compound; symmetry; method; calculated rate of change of the minimum vertical gap with the natural logarithm of volume [eV]; bulk modulus B [GPa]
beta-zinc oxalate; -; r²SCAN; -0.45; 40.0
monoclinic LaNb3O9; P2_1/m; r²SCAN; -4.87; 134
BaYGa3O7; Cmm2; r²SCAN; -2.49; 101
tetragonal AgGaSnS4; I-4; r2SCAN+rVV10; -0.42; 37.4
monoclinic Ca2SiS4 (calcium thiosilicate); P2_1; r²SCAN; 1.50; 43.0
orthorhombic KBi2CuS4; Cmc2_1; r²SCAN; 0.54; 27.8
monoclinic ZnGeAsP; Cc; r²SCAN; -7.03; 76.8